DFT results

crystal  space group  functional  result  observed
PbMgSn2Br8  P2/m  r²SCAN+rVV10  E_above_hull 64 meV atom⁻¹; cohesive energy per atom 3.02 eV atom⁻¹; mass density 4.71 g cm⁻³; ΔE_f with SOC -1.013 eV atom⁻¹  -
Rb6TeI2Br2  C2/m  r²SCAN+rVV10  E_above_hull 72 meV atom⁻¹; cohesive energy per atom 2.81 eV atom⁻¹; mass density 3.13 g cm⁻³; ΔE_f with SOC -1.591 eV atom⁻¹  -
α-GeS  -  r²SCAN+rVV10  E_above_hull 20 meV atom⁻¹; cohesive energy per atom 3.85 eV atom⁻¹; mass density 4.12 g cm⁻³  cohesive energy = 715 kJ/mol (heats of formation), density = 4.24 g/cm³ (single crystal, 298 K)
PbMnPa2O8  Cmmm  r2SCAN  E_above_hull 208 meV atom⁻¹; cohesive energy per atom 6.24 eV atom⁻¹; mass density 8.05 g cm⁻³; ΔE_f with SOC -2.774 eV atom⁻¹  -
Zn3In2Te6  R3  r²SCAN+rVV10  E_above_hull 19 meV atom⁻¹; cohesive energy per atom 2.78 eV atom⁻¹; mass density 5.71 g cm⁻³; ΔE_f with SOC -0.469 eV atom⁻¹  -
Ba2MnNbO6  C2/c  r²SCAN+U  E_above_hull 2 meV atom⁻¹; mass density 6.40 g cm⁻³  -
CuUBr6  C2  r²SCAN+rVV10  E_above_hull 0.0 meV atom⁻¹; cohesive energy per atom 3.56 eV atom⁻¹; mass density 5.24 g cm⁻³; ΔE_f with SOC -1.191 eV atom⁻¹  -
Fr2PaOCl5  I4mm  r²SCAN+rVV10  E_above_hull 0.0 meV atom⁻¹; mass density 4.95 g cm⁻³; ΔE_f with SOC -2.538 eV atom⁻¹  -
Cd2CP2O6Cl2·5H2O  P-1  r²SCAN+rVV10  E_above_hull 144 meV atom⁻¹; cohesive energy per atom 3.99 eV atom⁻¹; mass density 3.03 g cm⁻³  -
ZnNiTcO4  P1  r²SCAN+U  E_above_hull 58 meV atom⁻¹; mass density 6.27 g cm⁻³  -
K2LiGa3F12  R-3m  r2SCAN  E_above_hull 27 meV atom⁻¹; cohesive energy per atom 4.24 eV atom⁻¹; mass density 3.38 g cm⁻³  -
KTlZrS3  P2_1/m  r²SCAN+rVV10  E_above_hull 0.0 meV atom⁻¹; cohesive energy per atom 4.54 eV atom⁻¹; mass density 4.76 g cm⁻³; ΔE_f with SOC -1.441 eV atom⁻¹  -